K3FeO2 (space group P41212); r2SCAN meta-GGA; unit-cell volume 532.3 Å³; number of formula units Z 4; volume per atom 22.18 Å³
SnCdZnO3 (space group P-3m1); r2SCAN+rVV10; unit-cell volume 152.5 Å³; number of atoms in the cell 12; volume per atom 12.71 Å³
SrMn(SeO3)2 (space group P21/c); r2SCAN+U; conventional cell volume (40 atoms) 636.0 Å³; volume per atom 15.90 Å³
InAlP2 (space group F-43m); MACE-MPA-0+D3(BJ) (machine-learned potential); cell volume V (64 atoms) 1468 Å³; volume per atom 22.93 Å³
PtAu3Zn8 (space group Fmmm); r2SCAN meta-GGA; unit cell volume (Z = 4) 826.1 Å³
CsSbN2 (space group Fd-3m); PET-OMat-S (machine-learned potential); conventional cell volume (32 atoms) 743.7 Å³
Sr-åkermanite (Sr2MgSi2O7) (space group P-421m); revPBE+D3; volume of the unit cell (Z = 2) 334.3 Å³; volume per atom 13.93 Å³
Ag4Cu3Pd3 (space group Cmmm); r2SCAN meta-GGA; volume of the unit cell 298.3 Å³; number of formula units Z 2; volume per atom 14.92 Å³